Computed values

r2SCAN with HSE06 band edges run on ScSi on Si(110), with segregated Ba (remark: this method failed its lab check) finished: Ec − EF at the interface = 0.45 eV, EF − Ev at the interface = 0.67 eV